Computed values

formula; space group; functional; result
cubic UZnBa2O6; Fm-3m; DFT (r2SCAN); "gap to the next-higher conduction band 0.85 eV; hole mass 1.5 m0; hole density-of-states effective mass 13 m0; 300 K effective density of valence-band states N_V 1.2e+21 per cm³; ΔE(VB1–VB2) 0.00 eV"
tetragonal HoOCl; P4/nmm; DFT (r2SCAN); "gap to the next-higher conduction band 0.00 eV; hole mass 1.6 m0; hole density-of-states effective mass 4.2 m0; 300 K effective density of valence-band states N_V 2.2e+20 per cm³"
Li2SrPuO6; R-3; DFT (r2SCAN); "gap to the next-higher conduction band 0.97 eV; hole mass 5.2 m0; hole density-of-states effective mass 15 m0; 300 K effective density of valence-band states N_V 1.4e+21 per cm³; ΔE(VB1–VB2) 0.02 eV"